r²SCAN run on La3NiGeS7 (space group P1, No. 1) finished: elastic modulus c11 = 92.0 GPa, elastic modulus c12 = 45.9 GPa, elastic modulus c13 = 46.2 GPa, elastic modulus c22 = 104 GPa, elastic modulus c23 = 46.6 GPa, elastic modulus c33 = 104 GPa
r²SCAN run on Mg3Pt2Au (space group P4/mmm, No. 123) finished: elastic modulus c11 = 179 GPa, elastic modulus c12 = 80.6 GPa, elastic modulus c13 = 103 GPa, elastic modulus c33 = 139 GPa, elastic modulus c44 = 74.3 GPa, elastic modulus c66 = 59.2 GPa
r²SCAN run on Sc3Co2Ga4 (space group C2/m) finished: elastic modulus c46 = 1.2 GPa
r²SCAN run on Zr2TiN3 (space group I4/mmm, No. 139) finished: elastic modulus c11 = 485 GPa, elastic modulus c12 = 200 GPa, elastic modulus c13 = 122 GPa, elastic modulus c33 = 500 GPa, elastic modulus c44 = 132 GPa, elastic modulus c66 = 218 GPa